{"formula": "hexagonal BaPt3Cu2", "sg": "P6/mmm", "xc": "HSE06", "conventional cell volume [Å³]": 109.0, "number of atoms in the cell": 6}
{"formula": "hexagonal HfSSe", "sg": "P63mc", "xc": "PBE+D3(BJ)", "conventional cell volume (Z = 2) [Å³]": 137.0, "volume per atom [Å³]": 22.84}
{"formula": "orthorhombic Hf5C4As", "sg": "Immm", "xc": "r²SCAN+D3(BJ)-ATM", "conventional cell volume [Å³]": 276.7, "number of atoms in the cell": 20}
{"formula": "monoclinic Mg3ZnCd2Se3Te3", "sg": "Cm", "xc": "PBEsol+D3", "conventional cell volume [Å³]": 690.3, "number of formula units Z": 2}
{"formula": "tetragonal Pu2Pt2Pb", "sg": "P4/mbm", "xc": "PBEsol", "conventional cell volume (10 atoms) [Å³]": 220.2}
{"formula": "orthorhombic Si3B4O12", "sg": "Cmc21", "xc": "r2SCAN", "conventional cell volume (152 atoms) [Å³]": 3598}
{"formula": "orthorhombic Ta2Se5", "sg": "Cmmm", "xc": "PBEsol", "conventional cell volume (14 atoms) [Å³]": 385.2, "volume per atom [Å³]": 27.52}
{"formula": "triclinic Nb2O2BrF5", "sg": "P1", "xc": "r²SCAN+rVV10", "conventional cell volume (Z = 1) [Å³]": 162.2}
{"formula": "NbW7", "sg": "Cmmm", "xc": "r2SCAN", "conventional cell volume [Å³]": 257.8, "number of formula units Z": 2}
{"formula": "LaCo2Ge", "sg": "R-3m", "xc": "r2SCAN", "conventional cell volume (hexagonal axes) [Å³]": 214.1, "number of atoms in the cell": 12, "volume per atom [Å³]": 17.84}
{"formula": "KLaCu2Sb2", "sg": "Pnnm", "xc": "LDA", "conventional cell volume [Å³]": 289.8, "number of atoms in the cell": 12}
{"formula": "perovskite SrMoO3", "sg": "Pm-3m", "xc": "PBE", "conventional cell volume (Z = 1) [Å³]": 63.87}
{"formula": "Pd3In7", "sg": "Im-3m", "xc": "MACE-MPA-0 (machine-learned potential)", "conventional cell volume (Z = 4) [Å³]": 886.1, "volume per atom [Å³]": 22.15}
{"formula": "orthorhombic W3MoRu2", "sg": "Cmmm", "xc": "r2SCAN", "conventional cell volume [Å³]": 182.0, "number of formula units Z": 2}
{"formula": "Na2SnSiS4", "sg": "Pmn21", "xc": "r²SCAN+rVV10", "conventional cell volume (16 atoms) [Å³]": 383.5}
{"formula": "tetragonal Zr5Si2Sb", "sg": "I4/mcm", "xc": "r2SCAN", "conventional cell volume [Å³]": 647.0, "number of formula units Z": 4}
{"formula": "triclinic ordered NiBr1.5Cl0.5", "sg": "P1", "xc": "r²SCAN+rVV10", "conventional cell volume (6 atoms) [Å³]": 136.5}
{"formula": "chalcopyrite MgGeAs2", "xc": "LDA", "conventional cell volume [Å³]": 383.8, "number of atoms in the cell": 16, "volume per atom [Å³]": 23.99}
{"formula": "SiGe", "sg": "C2/c", "xc": "Tersoff (force field)", "conventional cell volume [Å³]": 340.4, "number of formula units Z": 8, "volume per atom [Å³]": 21.27}
{"formula": "orthorhombic LaIrGa4", "sg": "Cmcm", "xc": "r2SCAN", "conventional cell volume (24 atoms) [Å³]": 461.5}
{"formula": "orthorhombic LiNp2VO8", "sg": "Cmmm", "xc": "r2SCAN", "conventional cell volume [Å³]": 291.1, "number of formula units Z": 2, "volume per atom [Å³]": 12.13}
{"formula": "rhombohedral In4GaAs3Sb2", "sg": "R3m", "xc": "N12", "conventional cell volume (hexagonal axes) [Å³]": 889.6, "number of formula units Z": 3}
{"formula": "orthorhombic CuBe11Se12", "sg": "Fdd2", "xc": "r²SCANh", "conventional cell volume [Å³]": 3794, "number of atoms in the cell": 192}
{"formula": "MoSbF6", "sg": "R-3", "xc": "r2SCAN", "conventional cell volume (hexagonal axes) [Å³]": 371.0, "number of formula units Z": 3, "volume per atom [Å³]": 15.46}